Computed values

RbHgPuTe3 (P21/m); r²SCAN+rVV10; net magnetization 0.26 T